DFT results

When MgIn<sub>2</sub>GeO<sub>6</sub> (#187) is calculated with PET-OMAD-S+D3(BJ) (machine-learned potential), the unit-cell volume is 116.6 Å³ and the number of atoms in the cell is 10.
When TiCu<sub>4</sub>As<sub>2</sub>P<sub>2</sub> (#164) is calculated with r²SCAN+rVV10, the unit-cell volume (18 atoms) is 282.4 Å³.